Calculated properties

| crystal | symmetry | system | method | result |
|---|---|---|---|---|
| Ni5Cu3 | R-3m | - | r2SCAN meta-GGA | mean energy of a set of vacancies 1.32 eV |
| Sr2YbTaO6 | P21/c | at 600 K | r2SCAN meta-GGA | median free path (heat carriers) 12 nm; median speed (heat carriers) 2.7 km/s; median lifetime (heat carriers) 4.5 ps |